formula  space group  functional  remark  total spin moment [μB per formula unit]
TaMnRuAl  F-43m  vdW-DF-cx  other calculations of this phase find no net moment  0.93
Fe₂CoNi intermetallic  P4/mmm  r²SCAN  -  8.69
MnNi3  P63/mmc  r²SCAN+SOC  -  5.53
BaSn₅ intermetallic  P6/mmm  LDA  -  0.00